Calculated properties

SrSnHf2O6 [P4/mmm] / SevenNet-l3i5 (machine-learned potential) / cell volume (Z = 1) 142.1 Å³
CaMnZnP2 [P3m1] / r2SCAN / cell volume V 96.25 Å³ / number of formula units Z 1 / volume per atom 19.25 Å³
ordered In0.75Ga0.25SeTe [P1] / PET-MAD-S 1.6+D3(BJ) (machine-learned potential) / unit cell volume 355.3 Å³ / number of atoms in the cell 12
Bi2ZnB2O7 [Pba2] / PBEsol / unit cell volume 578.4 Å³ / number of formula units Z 4
Ni5FeO4(BO3)2 [Pmc21] / r²SCAN+U / cell volume (Z = 2) 333.4 Å³ / volume per atom 9.260 Å³
Ti6NiPd5 [C2/m] / r2SCAN / volume of the unit cell 361.9 Å³ / number of atoms in the cell 24 / volume per atom 15.08 Å³
Ag2CuPdF6 [P21/c] / r²SCAN+U / unit cell volume (Z = 2) 264.4 Å³
corundum-type V2O3 / HSE06 / conventional cell volume (hexagonal axes) 303.3 Å³ / number of formula units Z 6 / volume per atom 10.11 Å³